Simulation summary

RuBi2Ba3O9 in P-1, (01-1) face by the study of adsorption in HSE06 (starting from r2SCAN's structures) -> adsorption energy of OH by HSE06 0.92 eV